DFT results

compound & space group & system & method & remark & result \\
\hline
alpha-quartz SiO2 & P3221 & Mg on Si's site next to S on O's site & HSE06 hybrid DFT & the host may rearrange around Mg_Si(+1); a lower state of Mg_Si(+1) may be missing & pairing energy for Mg$_{\mathrm{Si}}$[+1] + S$_{\mathrm{O}}$[+1] -> (Mg$_{\mathrm{Si}}$–S$_{\mathrm{O}}$)[+2] (isolated defects minus complex) 6.50 eV \\
(100) BeCdSi$_2$P$_4$ surface & I-4, #82 & - & band alignment in G0W0 (on r2SCAN's bands) & - & surface quasiparticle ionisation energy (IE) from G_0W_0 6.27 eV; G0W0 electron affinity of the most stable surface 4.03 eV \\
LiSrLaS$_3$ & Pnma, #62 & - & r2SCAN with spin–orbit coupling & - & SOC-induced valence-band spin splitting 0.00 meV; valence-band linear Rashba/Dresselhaus spin-splitting coefficient 0.00 eV Å; conduction-band spin splitting 0.00 meV; linear spin-splitting coefficient of the conduction band 0.00 eV Å \\
HfW$_3$N$_2$ & P4mm, #99 & - & DFT (PBEsol) & - & density of electronic states g(E) within roughly 0.4 eV on either side of the Fermi level 0.319 states/eV per atom; Hill-averaged shear modulus G$_H$ 161.8 GPa; VRH-averaged elastic modulus E 416.1 GPa; c$_{11}$ 512.0 GPa; c$_{12}$ 268.0 GPa; c$_{13}$ 198.2 GPa \\
NaPbFeO$_4$ & Pmc2$_1$, #26 & - & r2SCAN+U & - & mean Bader charge on sodium atoms 0.88 e; mean Bader charge on lead atoms 2.08 e; mean Bader charge on iron atoms 1.92 e; mean Bader charge on oxygen atoms -1.22 e \\
Cs$_2$SiH$_6$ & Fm-3m, #225 & - & MS2 & - & enthalpy of formation -0.31 eV/atom \\
ordered Mg$_{0.25}$Hg$_{0.75}$Se & P-43m, #215 & - & HSE06 with spin–orbit coupling & - & Seebeck coefficient at zero doping and 600 K with 1/τ(E) ∝ DOS(E) -507 uV/K; Seebeck coefficient at zero doping and 900 K with 1/τ(E) ∝ DOS(E) -325 uV/K \\
Cu$_6$In$_2$N & Fm-3m, #225 & - & PET-OMat-S (machine-learned potential) & - & B$_0$ 111 GPa \\
ordered Ga$_{0.25}$Al$_{0.75}$P$_{0.75}$Sb$_{0.25}$ & Amm2, #38 & - & BEEF-vdW & - & enthalpy of formation -0.43 eV/atom \\
BeIn2Se4 & I-42m & - & r2SCAN+rVV10 & - & single-axis rms displacement u$_{rms}$ (Be, 0 K) 0.072 Å; single-axis rms displacement u$_{rms}$ (In, 0 K) 0.041 Å; single-axis rms displacement u$_{rms}$ (Se, 0 K) 0.045 Å \\
BaB$_2$Se$_6$ & Cmce, #64 & As on the Se site (AsSe), site 16g at 0.21 0.19 0.59 & HSE06 hybrid DFT & - & (+1/0) donor level above the valence band 0.84 eV; (+1/0) donor level below the conduction band 1.87 eV; (0/-1) acceptor level above the valence band 1.23 eV; (0/-1) acceptor level below the conduction band 1.48 eV \\
Te$_7$S$_2$ & C2, #5 & temperature: 300, bands: hse06, carriers: electrons, doping: 19 & r2SCAN's bands fitted to HSE06's (with spin-orbit coupling) & - & E$_g$ used (HSE06+SOC) 0.95 eV \\
Ce2SiBr2 & R-3m & - & r2SCAN+rVV10 & - & mean Bader charge on cerium atoms 1.64 e; mean Bader charge on silicon atoms -1.84 e; mean Bader charge on bromine atoms -0.72 e \\
Ca$_2$Zn$_2$As$_3$ & C2/m, #12 & at 300 K & r2SCAN meta-GGA & - & cubic-to-harmonic force ratio in percent at classical thermal displacements 22; four-phonon share of heat-carrying phonon scattering in per cent 7; percent of lattice heat conduction due to interband phonon tunneling 11 \\
TiNi$_9$Zn$_2$ & P4/mmm, #123 & - & r2SCAN meta-GGA & - & mean Bader basin volume V$_{Bader}$ of Ti 8.7 Å3; mean Bader basin volume V$_{Bader}$ of Ni 11.6 Å3; mean Bader basin volume V$_{Bader}$ of Zn 10.5 Å3 \\
SrLa$_4$ON$_4$ & I4/m, #87 & conduction-band electrons & HSE06 with spin–orbit coupling & - & thermoelectric power at 600 K and a carrier density of 1e+18 cm⁻³ -590 uV/K; thermoelectric power at 600 K and a carrier density of 1e+19 cm⁻³ -392 uV/K; thermoelectric power at 600 K and a carrier density of 1e+20 cm⁻³ -206 uV/K; thermoelectric power at 600 K and a carrier density of 1e+21 cm⁻³ -61 uV/K \\